Simulation summary

We ran r²SCAN on tetragonal Nb<sub>2</sub>FeCoIr<sub>2</sub>Zn<sub>2</sub> [P-4m2, No. 115] and found that its V<sub>zz</sub>(Nb) is -0.59 ×10²¹ V/m², its EFG asymmetry parameter η at the Nb site is 0.72, its Nb NQCC (absolute value) is 4.55 MHz, its highest ν<sub>NQR</sub>(Nb) is 0.725 MHz and its V<sub>zz</sub>(Fe) is -0.97 ×10²¹ V/m².

We ran r²SCAN on Cu2MnTe4 [Imma] and found that its V<sub>zz</sub>(Mn) is -0.17 ×10²¹ V/m², its EFG asymmetry parameter η at the Mn site is 0.98, its Mn NQCC (absolute value) is 1.36 MHz and its highest ν<sub>NQR</sub>(Mn) is 0.360 MHz.

We ran r²SCAN on monoclinic Hf<sub>2</sub>TiNi<sub>2</sub>Pt<sub>2</sub>As<sub>4</sub> [Pm, No. 6] and found that its V<sub>zz</sub>(Ti) is -1.69 ×10²¹ V/m², its EFG asymmetry parameter η at the Ti site is 0.74, its Ti NQCC (absolute value) is 10.1 MHz and its highest ν<sub>NQR</sub>(Ti) is 2.04 MHz.

When tetragonal Ta<sub>4</sub>Nb<sub>3</sub>V [P4/mmm, No. 123] is calculated with r²SCAN, the V<sub>zz</sub>(V) is -0.38 ×10²¹ V/m², the EFG asymmetry parameter η at the V site is 0.00, the V NQCC (absolute value) is 0.479 MHz and the highest ν<sub>NQR</sub>(V) is 0.103 MHz.

When monoclinic ordered Mg<sub>0.5</sub>Zn<sub>2.5</sub>Rh<sub>2</sub> [C2/m, No. 12] is calculated with r²SCAN, the V<sub>zz</sub>(Mg) is 0.79 ×10²¹ V/m², the EFG asymmetry parameter η at the Mg site is 0.39, the Mg NQCC (absolute value) is 3.80 MHz and the highest ν<sub>NQR</sub>(Mg) is 1.11 MHz.

When tetragonal La<sub>2</sub>Pt<sub>2</sub>Zn [P4/mbm, No. 127] is calculated with r²SCAN, the V<sub>zz</sub>(La) is -7.30 ×10²¹ V/m², the La NQCC (absolute value) is 36.3 MHz, the highest ν<sub>NQR</sub>(La) is 7.70 MHz, the V<sub>zz</sub>(Zn) is 2.25 ×10²¹ V/m² and the EFG asymmetry parameter η at the Zn site is 0.00.

We ran r²SCAN on rhombohedral Y<sub>4</sub>Ti<sub>3</sub>SnO<sub>14</sub> [R-3m, No. 166] and found that its V<sub>zz</sub>(Ti) is 4.42 ×10²¹ V/m², its EFG asymmetry parameter η at the Ti site is 0.10, its Ti NQCC (absolute value) is 26.4 MHz, its highest ν<sub>NQR</sub>(Ti) is 5.65 MHz, its V<sub>zz</sub>(Sn) is 9.43 ×10²¹ V/m² and its EFG asymmetry parameter η at the Sn site is 0.00.

We ran r²SCAN+rVV10 on triclinic C<sub>15</sub>H<sub>11</sub>BrN<sub>2</sub>O [P-1, No. 2] and found that its V<sub>zz</sub>(O) is -13.5 ×10²¹ V/m², its EFG asymmetry parameter η at the O site is 0.51, its O NQCC (absolute value) is 8.37 MHz, its highest ν<sub>NQR</sub>(O) is 2.40 MHz, its V<sub>zz</sub>(Br) is 76.2 ×10²¹ V/m² and its EFG asymmetry parameter η at the Br site is 0.15.

When tetragonal CoPd<sub>3</sub> [I4/mmm, No. 139] is calculated with r²SCAN, the V<sub>zz</sub>(Co) is -3.66 ×10²¹ V/m², the EFG asymmetry parameter η at the Co site is 0.00, the Co NQCC (absolute value) is 37.2 MHz and the highest ν<sub>NQR</sub>(Co) is 7.97 MHz.

We ran r²SCAN+rVV10 on monoclinic PbInSe<sub>2</sub>Br [P2<sub>1</sub>/m, No. 11] and found that its V<sub>zz</sub>(Br) is 28.4 ×10²¹ V/m², its EFG asymmetry parameter η at the Br site is 0.23, its Br NQCC (absolute value) is 212 MHz and its highest ν<sub>NQR</sub>(Br) is 107 MHz.

We ran r²SCAN+rVV10 on rhombohedral Ba<sub>3</sub>LaInSe<sub>6</sub> [R-3c, No. 167] and found that its V<sub>zz</sub>(Ba) is 3.88 ×10²¹ V/m², its EFG asymmetry parameter η at the Ba site is 0.63, its Ba NQCC (absolute value) is 22.1 MHz, its highest ν<sub>NQR</sub>(Ba) is 11.8 MHz, its V<sub>zz</sub>(La) is -11.3 ×10²¹ V/m² and its EFG asymmetry parameter η at the La site is 0.00.

When tetragonal Ca<sub>2</sub>Ni<sub>3</sub>AlGe<sub>4</sub> [P-4m2, No. 115] is calculated with r²SCAN, the V<sub>zz</sub>(Ca) is 1.36 ×10²¹ V/m², the EFG asymmetry parameter η at the Ca site is 0.27, the Ca NQCC (absolute value) is 1.34 MHz, the highest ν<sub>NQR</sub>(Ca) is 0.285 MHz, the V<sub>zz</sub>(Al) is -0.71 ×10²¹ V/m² and the EFG asymmetry parameter η at the Al site is 0.00.

When orthorhombic Ba<sub>2</sub>RhIrSn<sub>4</sub> [Amm2, No. 38] is calculated with r²SCAN, the V<sub>zz</sub>(Rh) is -3.01 ×10²¹ V/m².

We ran r²SCAN on tetragonal ScIr<sub>2</sub>PdB [P4/mmm, No. 123] and found that its V<sub>zz</sub>(B) is 0.80 ×10²¹ V/m², its EFG asymmetry parameter η at the B site is 0.00, its B NQCC (absolute value) is 0.782 MHz and its highest ν<sub>NQR</sub>(B) is 0.391 MHz.

When tetragonal La<sub>2</sub>Rh<sub>5</sub>Ga<sub>2</sub>Sn [P4/mbm, No. 127] is calculated with r²SCAN, the V<sub>zz</sub>(La) is 15.2 ×10²¹ V/m², the EFG asymmetry parameter η at the La site is 0.48, the La NQCC (absolute value) is 75.8 MHz, the highest ν<sub>NQR</sub>(La) is 15.9 MHz, the V<sub>zz</sub>(Ga) is -4.93 ×10²¹ V/m² and the EFG asymmetry parameter η at the Ga site is 0.09.

When cubic Ra<sub>2</sub>MnPuO<sub>6</sub> [Fm-3m, No. 225] is calculated with r²SCAN+U, the V<sub>zz</sub>(Ra) is 0.58 ×10²¹ V/m², the EFG asymmetry parameter η at the Ra site is 0.58, the V<sub>zz</sub>(Mn) is -0.41 ×10²¹ V/m², the EFG asymmetry parameter η at the Mn site is 0.42, the Mn NQCC (absolute value) is 3.31 MHz and the highest ν<sub>NQR</sub>(Mn) is 0.960 MHz.